DFT results

We ran r2SCAN meta-GGA on In2O3 (space group Pbcn) (at 300 K) and found that its cubic anharmonic force as a percentage of the harmonic force at classical thermal displacements is 16, its four-phonon percentage of the total scattering rate of heat-carrying phonons is 4 and its percentage of κ_lat carried by phonon coherences is 4. When Cr3Cu2GeS8 (space group R-3m, #166) (evaluated at temperature T = 300 K) is calculated with r2SCAN meta-GGA, the cubic anharmonic force as a percentage of the harmonic force at classical thermal displacements is 18, the four-phonon percentage of the total scattering rate of heat-carrying phonons is 6 and the percentage of κ_lat carried by phonon coherences is 2. When davidlloydite (Zn3(AsO4)2·4H2O) (evaluated at temperature T = 300 K) is calculated with r2SCAN meta-GGA, the cubic anharmonic force as a percentage of the harmonic force at classical thermal displacements is 19. When IrRhBaO6 (space group P312, #149) (evaluated at temperature T = 600 K) is calculated with r2SCAN meta-GGA, the cubic anharmonic force as a percentage of the harmonic force at classical thermal displacements is 23, the four-phonon percentage of the total scattering rate of heat-carrying phonons is 16 and the percentage of κ_lat carried by phonon coherences is 15. We ran r²SCAN+rVV10 on NbCu2AgSe4 (space group P-42m, #111) (evaluated at temperature T = 300 K) and found that its cubic anharmonic force as a percentage of the harmonic force at classical thermal displacements is 20, its four-phonon percentage of the total scattering rate of heat-carrying phonons is 17 and its percentage of κ_lat carried by phonon coherences is 1. When YbPrS3 (space group Cmcm, #63) (evaluated at temperature T = 300 K) is calculated with r2SCAN meta-GGA, the cubic anharmonic force as a percentage of the harmonic force at classical thermal displacements is 18, the four-phonon percentage of the total scattering rate of heat-carrying phonons is 8 and the percentage of κ_lat carried by phonon coherences is 3. When Ni2FeSbO6 (space group R3) (at 600 K) is calculated with r²SCAN+U, the cubic anharmonic force as a percentage of the harmonic force at classical thermal displacements is 21, the four-phonon percentage of the total scattering rate of heat-carrying phonons is 6 and the percentage of κ_lat carried by phonon coherences is 7. We ran r2SCAN meta-GGA on CoAsS (space group Pca21) (at 300 K) and found that its cubic anharmonic force as a percentage of the harmonic force at classical thermal displacements is 11, its four-phonon percentage of the total scattering rate of heat-carrying phonons is 3 and its percentage of κ_lat carried by phonon coherences is 0.00. When Ca3Cr2Ti3O12 (space group Ia-3d) (at 300 K) is calculated with r²SCAN+U, the cubic anharmonic force as a percentage of the harmonic force at classical thermal displacements is 15, the four-phonon percentage of the total scattering rate of heat-carrying phonons is 4 and the percentage of κ_lat carried by phonon coherences is 21. We ran r²SCAN+U on UMnO4 (space group Imma, #74) (evaluated at temperature T = 300 K) and found that its cubic anharmonic force as a percentage of the harmonic force at classical thermal displacements is 14, its four-phonon percentage of the total scattering rate of heat-carrying phonons is 7 and its percentage of κ_lat carried by phonon coherences is 7. We ran r2SCAN meta-GGA on BeAs2 (space group C2/c, #15) (evaluated at temperature T = 600 K) and found that its cubic anharmonic force as a percentage of the harmonic force at classical thermal displacements is 21, its four-phonon percentage of the total scattering rate of heat-carrying phonons is 12 and its percentage of κ_lat carried by phonon coherences is 1. When La2N2S (space group C2/c, #15) (evaluated at temperature T = 600 K) is calculated with r2SCAN meta-GGA, the cubic anharmonic force as a percentage of the harmonic force at classical thermal displacements is 22, the four-phonon percentage of the total scattering rate of heat-carrying phonons is 12 and the percentage of κ_lat carried by phonon coherences is 14. When Ge2SbS3 (space group P2_1/m, #11) (evaluated at temperature T = 600 K) is calculated with r²SCAN+rVV10, the cubic anharmonic force as a percentage of the harmonic force at classical thermal displacements is 28, the four-phonon percentage of the total scattering rate of heat-carrying phonons is 21 and the percentage of κ_lat carried by phonon coherences is 15. When KZn2BO3Br2 (space group R32, #155) (evaluated at temperature T = 300 K) is calculated with r2SCAN meta-GGA, the cubic anharmonic force as a percentage of the harmonic force at classical thermal displacements is 18. When HgInPSe (space group R3m) (at 300 K) is calculated with r²SCAN+rVV10, the cubic anharmonic force as a percentage of the harmonic force at classical thermal displacements is 21, the four-phonon percentage of the total scattering rate of heat-carrying phonons is 35 and the percentage of κ_lat carried by phonon coherences is 3. When HoP5 (space group P21/m) (at 600 K) is calculated with r2SCAN meta-GGA, the cubic anharmonic force as a percentage of the harmonic force at classical thermal displacements is 23, the four-phonon percentage of the total scattering rate of heat-carrying phonons is 6 and the percentage of κ_lat carried by phonon coherences is 4.